With r2SCAN meta-GGA, we obtain for Y4Ti3SnO14 (space group R-3m) an atomic volume of 12 Å³/atom. Calculations on cubic AuLaNaAs (space group F-43m) with DFT (PBEsol) yield an atomic volume of 23 Å³/atom. Calculations on orthorhombic PdTi2C (space group Cmcm) with r2SCAN meta-GGA yield an atomic volume of 13 Å³/atom. With r2SCAN meta-GGA, we obtain for orthorhombic NiPtRuTa (space group Pmmm) an atomic volume of 14 Å³/atom.